- B₃Ca₅FO₉ (Cm): r2SCAN wavenumber of the highest-lying longitudinal polar phonon 1373 cm^-1
- Cr₂LaP₂ (I4/mmm): r2SCAN 5d-projected local density of states at the Fermi level per eV per lanthanum atom 0.72, 4f-projected local density of states at the Fermi level per eV per lanthanum atom 0.078, 3d-projected local density of states at the Fermi level per eV per chromium atom 0.55, 3p-projected local density of states at the Fermi level per eV per phosphorus atom 0.19
- PS₁₀Ti₂ (P2₁2₁2): r2SCAN+rVV10 modulus of rigidity 11.7 GPa, elastic modulus (E) 28.5 GPa, Poisson ratio 0.22, volumetric mass density 2.39 g/cm³, incompressibility K 13.5 GPa, universal anisotropy index A^U 2.2
- Ba₂CuO₄Sc (P4/mmm): r2SCAN0 net magnetic moment μ 0.00 μB per atom
- CuNbTe₂(001) slab (P2₁/m), 20.6 Å thin film: r2SCAN γ_surf 0.54 J/m²
- Sc6Au5Zn (Cmmm): r2SCAN 3d-projected local density of states at the Fermi level per eV per scandium atom 0.77, 5d-projected local density of states at the Fermi level per eV per gold atom 0.078, 3d-projected local density of states at the Fermi level per eV per zinc atom 0.014
- C7H5N5O3 (Pnma): r2SCAN+rVV10 energy above the convex hull 504 meV per atom, cohesive energy of the solid 4.90 eV atom⁻¹, volumetric mass density 1.69 g/cm³
- In₂Ni₄Sr₃ (C2/m): r2SCAN density of states at the Fermi level 0.69 per eV per atom
- GeInP (R3m): PBEsol E_f 0.04 eV atom⁻¹
- C₁₀H₆Cd₂Cl₄CuN₄O₄ (C2/c): r2SCAN+rVV10 distance between the nearest carbon and hydrogen atoms 1.08 angstrom, distance between the nearest carbon and oxygen atoms 1.24 angstrom, distance between the nearest carbon and nitrogen atoms 1.33 angstrom, distance between the nearest copper and oxygen atoms 1.94 angstrom, distance between the nearest cadmium and oxygen atoms 2.35 angstrom, distance between the nearest cadmium and chlorine atoms 2.59 angstrom
- Cl₃Ga₅Hf₉InN₉S₃ (P-3): r2SCAN+rVV10 E_f -1.63 eV atom⁻¹
- Ag₂CoF₇Sc (Imma): r2SCAN+U band gap pressure coefficient 18.3 meV/GPa, theoretical band-gap deformation potential dE_g/d ln V -1.35 eV, theoretical hydrostatic deformation potential of the lowest direct gap (dE/d ln V) -1.35 eV, logarithmic volume derivative of the magnetic moment 0.00, incompressibility K 73.9 GPa
- Br₇Nb₃O (P3m1): r2SCAN+rVV10 electron effective mass 5.50 m0
- Ga₂InN₃ (Cc), electrons in the conduction band: HSE06 + spin-orbit coupling thermopower S with 1e+18 carriers/cm³ at room temperature -254 μV/K, thermopower S with 1e+19 carriers/cm³ at room temperature -94 μV/K, thermopower S with 1e+20 carriers/cm³ at room temperature -25 μV/K
- Ca₄Cu₂Mg₃ (C2/m): r2SCAN density of states at the Fermi level 0.64 per eV per atom
- beta-silicon nitride (P6₃/m), O–Al complex (ON–AlSi): HSE06 (remark: the host may rearrange around Al_Si–O_N(-2); shallow levels aren't counted) lowest stable q -2 e
- BaCu2GaS4 (I-42m), (100) surface, 9.5 Å film: r2SCAN (remark: doubtful: the cell's symmetry or starting geometry may have kept it from a lower structure) γ_surf 0.38 J/m²
- Ba4Au3Bi (I4/mmm): r2SCAN Vzz(Ba) 3.68 ×10²¹ V/m², asymmetry parameter of the electric field gradient at Ba 0.30, absolute value of eQV_zz/h at the barium nucleus 21.0 MHz, highest-frequency Ba NQR line 10.7 MHz, Vzz(Bi) -2.78 ×10²¹ V/m², asymmetry parameter of the electric field gradient at Bi 0.00
- GeO₆Sn₂ (P2₁/c): the study of doping limits (r2SCAN, against HSE06's band edges) E_pin(p-type) − E_VBM 0.92 eV, n-type doping limit below the conduction band minimum -1.90 eV
- C₆H₂₄N₄O₈ (P-1): r2SCAN+rVV10 avg. Bader charge (C) 0.57 e, avg. Bader charge (H) 0.40 e, avg. Bader charge (O) -1.24 e, avg. Bader charge (N) -0.78 e
- AsFeNb(100) slab (Pnma), outermost layer Nb, subsurface Fe: r2SCAN γ_surf 1.44 J/m²
- La₅Se₇ (C2/m): r2SCAN+rVV10 density of states at the Fermi level 0.16 per eV per atom
- CrFeZr (Amm2): r2SCAN 4d-projected local density of states at the Fermi level per eV per zirconium atom 0.89, 3d-projected local density of states at the Fermi level per eV per chromium atom 0.77, 3d-projected local density of states at the Fermi level per eV per iron atom 0.50
- Ag2TeS3 (Cc), (010) surface: r2SCAN+rVV10 γ_surf 0.46 J/m²